DFT results

formula & space group & method & result \\
\hline
Rb4Ac3PuS8 & R-3m & r2SCAN+rVV10 & μ$_{0M}$ 0.12 T \\
VS$_{2}$ & #119 & r2SCAN meta-GGA & local magnetic moment on V 1.04 Bohr magnetons \\